1. Hf3SiO8 in Pmm2: DFT-PBE cell volume V (Z = 1) 132.2 Å³
2. Ba4 Eu1 N6 Ti2 in P1̄: PBE+U unit cell volume 512.7 Å³, number of formula units Z 2
3. Na2 O6 Te1 Ti1 in R3̄: DFT-HSE06 volume of the unit cell (hexagonal axes, Z = 3) 327.6 Å³
4. Ba1 Fe1 La1 O6 Ti1 in I4̄: DFT-PBEsol (remark: not the ground state) unit cell volume (Z = 2) 244.9 Å³
5. Cu1 Ni1 Ru2 in P4/mmm: SevenNet-l3i5 (machine-learned potential) volume of the conventional unit cell (Z = 1) 51.56 Å³
6. Ca1 O6 Sr1 Ti2 in I4̄2m: MACE-MPA-0 (machine-learned potential) unit cell volume (20 atoms) 237.6 Å³
7. As1 Ni1 Te1 in Pmn2₁: DFT-HSE06 volume of the unit cell 114.7 Å³, number of atoms in the cell 6
8. La3Au2Zn9 in Immm: DFT-r2SCAN cell volume V 545.7 Å³, number of formula units Z 2
9. Hf5ZrCO2 in Cm: DFT-PBEsol unit cell volume (18 atoms) 276.1 Å³
10. Mo2 O11 V2 in P2₁/m: DFT-r2SCAN unit cell volume 402.6 Å³, number of formula units Z 2, volume per atom 13.42 Å³
11. stishovite (SiO2) in P42/mnm: DFT-PBE volume of the unit cell 48.22 Å³, number of atoms in the cell 6
12. Cd1 N1 Ni3 in Pm3̄m: SevenNet-0 (machine-learned potential) conventional cell volume 57.11 Å³, number of atoms in the cell 5
13. Au2 Ba1 Bi1 Sb1 in P2₁/m: DFT-r2SCAN unit cell volume (Z = 2) 277.5 Å³
14. Cs2CuO2 in Immm: r²SCAN+U unit cell volume (10 atoms) 261.8 Å³
15. HfZrTiN3 in Imm2: DFT-r2SCAN volume of the conventional unit cell 133.7 Å³, number of atoms in the cell 12
16. V2NbMoO8 in Cmmm: SevenNet-0 (machine-learned potential) unit cell volume (Z = 2) 273.0 Å³, volume per atom 11.38 Å³